Ga4Te2SeS [Pm] by rev-vdW-DF2 → unit cell volume 217.6 Å³, number of formula units Z 1
CdB2O4 [I-4] by DFT-HSE06 → unit cell volume 129.5 Å³, number of atoms in the cell 14, volume per atom 9.250 Å³
Al9As8N [P1] by DFT-r2SCAN → cell volume V 1135 Å³, number of formula units Z 3, volume per atom 21.02 Å³
RuZn4 [I4/m] by DFT-PBEsol → cell volume 134.5 Å³, number of atoms in the cell 10
Pb2ZrSnO6 [P4mm] by MACE-MPA-0 (machine-learned potential) → unit cell volume 147.5 Å³, number of formula units Z 1
Zn3YAs3 [P63/mmc] by DFT-r2SCAN → volume of the unit cell (14 atoms) 298.6 Å³
Ga3NbSc4 [I4/mmm] by MACE-MPA-0 (machine-learned potential) → unit cell volume 306.6 Å³, number of atoms in the cell 16
Al2Ni2Pd2TiHf [Pmn21] by PET-MAD-S 1.6 (machine-learned potential) → cell volume V 232.9 Å³, number of formula units Z 2
Ni2CeGe2 [I4/mmm] by SevenNet-0 (machine-learned potential) → unit-cell volume (10 atoms) 167.1 Å³
Hf4Rb3CsGe3O16 [P1] by r²SCANh → cell volume 562.7 Å³, number of formula units Z 1, volume per atom 20.84 Å³
Mg2Cd3S3Te2 [R3m] by DFT-r2SCAN → unit cell volume (hexagonal axes) 846.2 Å³, number of formula units Z 3
Zr2NpBa3O9 [P-3m1] by DFT-r2SCAN → unit cell volume (Z = 1) 235.2 Å³, volume per atom 15.68 Å³
CrBrF6 [P21] by r²SCAN+rVV10 → unit cell volume 230.2 Å³, number of atoms in the cell 16
SnHg4S5 [R-3m] by DFT-r2SCAN → unit cell volume (hexagonal axes, 30 atoms) 650.4 Å³, volume per atom 21.68 Å³
CdBa [Pm-3m] by PET-OMat-S (machine-learned potential) → volume of the conventional unit cell (2 atoms) 77.94 Å³
In [I41/amd] by DFT-r2SCAN → volume of the conventional unit cell (4 atoms) 109.6 Å³, volume per atom 27.41 Å³
Ru3TaSi2 [P4/mmm] by DFT-r2SCAN → unit cell volume (6 atoms) 80.57 Å³
In2Mg2Ca3 [Immm] by DFT-r2SCAN → cell volume V 406.3 Å³, number of formula units Z 2
BiAu4Sr4Sb3 [P-43m] by DFT-PBEsol → unit cell volume (Z = 1) 337.3 Å³
FeTiSi [P-62m] by DFT-r2SCAN → unit cell volume (Z = 3) 118.6 Å³
AgGaTeSe [I212121] by DFT-r2SCAN → unit cell volume (Z = 4) 443.0 Å³, volume per atom 27.69 Å³
LiHS [P4/nmm] by DFT-r2SCAN → volume of the unit cell (6 atoms) 102.6 Å³, volume per atom 17.10 Å³
Zr2Lu3N4 [P-3m1] by PET-OMAD-S (machine-learned potential) → volume of the conventional unit cell 124.7 Å³, number of formula units Z 1
Cu2Si [Immm] by DFT-r2SCAN → unit cell volume (Z = 2) 71.78 Å³, volume per atom 11.96 Å³
GdLiS2 [I41/amd] by DFT-r2SCAN → unit cell volume 339.4 Å³, number of formula units Z 4
Nb2TaNaK2O9 [Pm] by MACE-MPA-0+D3(BJ) (machine-learned potential) → unit-cell volume (15 atoms) 195.3 Å³
cubic WO3 by RPBE → unit cell volume 56.71 Å³, number of atoms in the cell 4, volume per atom 14.18 Å³
MoNdN3 [R-3c] by DFT-r2SCAN → cell volume (hexagonal axes, Z = 6) 370.8 Å³
RbSbF6 [R-3] by DFT-r2SCAN → unit cell volume (hexagonal axes) 387.4 Å³, number of atoms in the cell 24
La2CuGaO6 [P21/c] by DFT-r2SCAN → unit cell volume 235.2 Å³, number of formula units Z 2
Ga3WN5 [Pc] by DFT-r2SCAN → unit cell volume 410.4 Å³, number of atoms in the cell 36, volume per atom 11.40 Å³
Zr2CrIn2S6 [C2/m] by DFT-r2SCAN → unit cell volume (Z = 2) 522.7 Å³